BiZnO₃ in R3, Bi vacancy (VBi), 3a site at x = 0, y = 0, z = 0.28, in equilibrium with the competing phases the host would decompose into
functional: r2SCAN with HSE06 band edges
formation energy with Fermi level in mid gap: -1.32 eV

Ti₄RhZn in P4/mmm
functional: r2SCAN
remark: metallic, and in good metals electrons carry most of the heat
bulk over shear modulus: 1.94
longitudinal sound speed: 6.18 km/s
transverse sound speed: 3.41 km/s
mean sound speed: 3.80 km/s
Debye temperature: 453 K
minimum lattice thermal conductivity: 1.2 W/(m K)

ScTa₄Ru₅ in P4/mmm
functional: r2SCAN
plasma frequency: 4.19 eV
rms Fermi velocity: 3.79 ×10⁵ m/s
resistivity times mean free path: 12.0 ×10⁻¹⁶ Ω m²
lowest plasma frequency: 2.64 eV
highest plasma frequency: 4.78 eV
resistivity times mean free path along best axis: 9.27 ×10⁻¹⁶ Ω m²

Ba(NH2)2 in I41/amd
functional: r2SCAN
elastic constant (C11): 59.8 GPa
elastic constant (C12): 6.1 GPa
elastic constant (C13): 7.6 GPa
elastic constant (C33): 25.5 GPa
elastic constant (C44): 0.5 GPa
elastic constant (C66): 0.4 GPa